First-principles data

Meep, on r2SCAN+U with the gap of HSE06 predicts that monoclinic Ca2TiWO6 (#14) has a wire-grid extinction ratio at 365 nm of 1.0 dB and a wire-grid transmittance at 365 nm of 94 %.
Meep, on r2SCAN+U with the gap of HSE06 gives beta-copper pyrovanadate a wire-grid extinction ratio at 365 nm of 0.1 dB and a wire-grid transmittance at 365 nm of 96 %.
Meep, on r2SCAN predicts that cubic Cu16Zn6Si7 (#225) has a wire-grid extinction ratio at 365 nm of 30.2 dB and a wire-grid transmittance at 365 nm of 71 %.
Meep, on r2SCAN+rVV10 predicts that monoclinic Fe5B2 (#15) (gap: HSE06, wavelength: 365, period: 100, width: 30, height: 150) has a wire-grid extinction ratio at 365 nm of 28.3 dB and a wire-grid transmittance at 365 nm of 66 %.